Simulation summary

cubic strontium titanium trioxide (Pm-3m, no. 221), point defect Mo_Sr / r2SCAN with HSE06 band edges (remark: further charges may be stable; The perfect crystal gains by a distortion that a defect or a carrier set off in another calculation, so it is probably unstable at 0 K, and these numbers are for the undistorted form) / E_rel (h⁺ capture at q = +3) 0.89 eV / mean energy of the phonons coupled to hole capture by a centre of charge +3 61 meV / lower-bound Huang-Rhys factor for capture of a hole by the defect with charge +3 14.5
AlGa12Zn3 (P-1, no. 2) / DFT-r2SCAN / mean Bader effective charge Q_B of Zn 0.05 e / mean Bader effective charge Q_B of Ga -0.08 e / mean Bader effective charge Q_B of Al 0.85 e
AlIrO6Sr (P-31c, no. 163) / DFT-r2SCAN / calculated density 5.599 g/cm^3 / average nearest-neighbor distance 1.961 angstrom / unit cell dimension a 5.046 angstrom / c-axis length 10.84 angstrom / average nearest-neighbor distance at the 6-coordinate Sr site 2.525 angstrom
Cu2MgS4Si (Pmn21, no. 31) / r2SCAN, without spin-orbit coupling, over all directions / CBM effective mass 0.30 m_0
Nb2PtSe6 (C2/m, no. 12) / r2SCAN+rVV10 / nearest-neighbour Pt–Se distance 2.51 angstrom / nearest-neighbour Nb–Se distance 2.58 angstrom
Au2Na3Sn4 (C2/m, no. 12) / DFT-r2SCAN / mean Bader effective charge Q_B of Na 0.83 e / mean Bader effective charge Q_B of Au -0.97 e / mean Bader effective charge Q_B of Sn -0.14 e
I6Pb2Sr (C2/m, no. 12) / r2SCAN+rVV10 / in-plane electron effective mass 0.43 m_0 / density of states effective mass for electrons 1.3 m_0 / conduction band effective density of states N_c at 300 K 3.9e+19 cm⁻³ / CB1–CB2 separation 0.17 eV / valence-band hole effective mass 1.9 m_0 / in-plane hole mass 2.1 m_0
F-43m InP(110) on Cmc21 BaZnF4(010) / r2SCAN+rVV10 with HSE06 band edges / valence band lineup (InP measured from BaZnF4) 4.60 eV / conduction band lineup (InP measured from BaZnF4) -1.18 eV